DFT results

- Ca$_2$MnS$_3$ [#164]: DFT-r2SCAN conventional cell volume (Z = 1) 126.7 Å³